Au4 Sc1 Y1 [P4/mmm]; PBEsol with spin–orbit coupling; phonon energy at 50% accumulation of the 77 K electrical resistivity: 8.9 meV
C2 Ta1 Zr1 [R-3m]; r²SCAN; phonon energy at 50% accumulation of the 77 K electrical resistivity: 16 meV
Pd1 Y1 Zn1 [P-62m]; r²SCAN; phonon energy at 50% accumulation of the 77 K electrical resistivity: 10 meV
As2 La1 Pt2 Sr1 [P-3m1]; PBEsol with spin–orbit coupling; phonon energy at 50% accumulation of the 77 K electrical resistivity: 8.4 meV
Ga1 Mg2 Ni3 [R-3m]; r²SCAN; phonon energy at 50% accumulation of the 77 K electrical resistivity: 18 meV
Sc4Ir7Si6 [Im-3m]; r²SCAN; phonon energy at 50% accumulation of the 77 K electrical resistivity: 16 meV
Ge1 Ti1 [Pnma]; r²SCAN; phonon energy at 50% accumulation of the 77 K electrical resistivity: 17 meV